Computed values

When Tl2PbMgO6 (R3) is calculated with r2SCAN, the number of 6p electrons per lead atom in filled states is 0.9, the centroid of the occupied Pb 6p PDOS (E_VBM = 0) is -3.14 eV, the number of 2p electrons per oxygen atom in filled states is 5.0 and the centroid of the occupied O 2p PDOS (E_VBM = 0) is -1.75 eV.
When B2 OsTi is calculated with r2SCAN, the number of 3d electrons per titanium atom in filled states is 2.8, the Ti 3d-band center vs. EF (occupied states) is -2.87 eV, the number of 5d electrons per osmium atom in filled states is 7.0 and the Os 5d-band center vs. EF (occupied states) is -3.12 eV.
We ran r2SCAN+rVV10 on C10H12AgN7O3 (P-1) and found that its number of 2p electrons per nitrogen atom in filled states is 3.2, its centroid of the occupied N 2p PDOS (E_VBM = 0) is -5.15 eV, its number of 1s electrons per hydrogen atom in filled states is 0.6 and its centroid of the occupied H 1s PDOS (E_VBM = 0) is -6.38 eV.
We ran r2SCAN on Sc8Al (I4/mmm) and found that its number of 3d electrons per scandium atom in filled states is 1.8, its Sc 3d-band center vs. EF (occupied states) is -0.89 eV, its number of 3p electrons per aluminum atom in filled states is 2.9 and its Al 3p-band center vs. EF (occupied states) is -1.78 eV.
When F6Fr2LiMo (Fm-3m) is calculated with r2SCAN+U, the number of 4d electrons per molybdenum atom in filled states is 3.9, the centroid of the occupied Mo 4d PDOS (E_VBM = 0) is -2.27 eV, the number of 2p electrons per fluorine atom in filled states is 5.7 and the centroid of the occupied F 2p PDOS (E_VBM = 0) is -3.67 eV.
We ran r2SCAN+rVV10 on In3Se8Tl5 (P-42m) and found that its number of 4p electrons per selenium atom in filled states is 4.5 and its centroid of the occupied Se 4p PDOS (E_VBM = 0) is -2.44 eV.
When PoS6Sn2 (P-31m) is calculated with r2SCAN+rVV10, the number of 5s electrons per tin atom in filled states is 1.2, the centroid of the occupied Sn 5s PDOS (E_VBM = 0) is -7.91 eV, the number of 5p electrons per tin atom in filled states is 2.0, the number of 6p electrons per polonium atom in filled states is 2.8, the number of 3p electrons per sulfur atom in filled states is 4.6 and the centroid of the occupied S 3p PDOS (E_VBM = 0) is -2.26 eV.
When As4K6Ta (P63mc) is calculated with r2SCAN+rVV10, the number of 3p electrons per potassium atom in filled states is 6.0, the K 3p-band center vs. EF (occupied states) is -14.37 eV, the number of 5d electrons per tantalum atom in filled states is 3.8, the number of 4s electrons per arsenic atom in filled states is 1.7, the As 4s-band center vs. EF (occupied states) is -9.41 eV and the number of 4p electrons per arsenic atom in filled states is 4.3.
We ran r2SCAN on BaPt5Si2 (Immm) and found that its number of 5p electrons per barium atom in filled states is 6.0, its Ba 5p-band center vs. EF (occupied states) is -13.16 eV, its number of 5d electrons per platinum atom in filled states is 9.1, its Pt 5d-band center vs. EF (occupied states) is -3.80 eV, its number of 3p electrons per silicon atom in filled states is 2.9 and its Si 3p-band center vs. EF (occupied states) is -5.02 eV.
When Ba3CdIrO6 (R-3c) is calculated with r2SCAN, the number of 2p electrons per oxygen atom in filled states is 5.1 and the centroid of the occupied O 2p PDOS (E_VBM = 0) is -3.38 eV.
When Ce2OsPt3Si4 (P-4m2) is calculated with r2SCAN, the number of 5d electrons per cerium atom in filled states is 2.4, the Ce 5d-band center vs. EF (occupied states) is -3.04 eV, the number of 4f electrons per cerium atom in filled states is 1.1, the Ce 4f-band center vs. EF (occupied states) is -0.55 eV, the number of 5d electrons per osmium atom in filled states is 7.2 and the Os 5d-band center vs. EF (occupied states) is -2.84 eV.
When K3Rb3S2Se4 (P-62m) is calculated with r2SCAN+rVV10, the number of 4p electrons per rubidium atom in filled states is 6.0, the centroid of the occupied Rb 4p PDOS (E_VBM = 0) is -10.72 eV, the number of 3p electrons per potassium atom in filled states is 6.0, the centroid of the occupied K 3p PDOS (E_VBM = 0) is -13.72 eV, the number of 4p electrons per selenium atom in filled states is 4.8 and the centroid of the occupied Se 4p PDOS (E_VBM = 0) is -1.73 eV.